compound, space group, case, theory, isomer shift against InSb (Sb) [mm/s], quadrupole coupling (Sb) [mm/s], field gradient Vzz (Sb) [×10²¹ V/m²], field gradient's asymmetry (Sb)
Ti5ZnSb3, P63/mcm, 121Sb Mössbauer spectrum, DFT-r2SCAN, 1.98, 3.00, -6.84, 0.70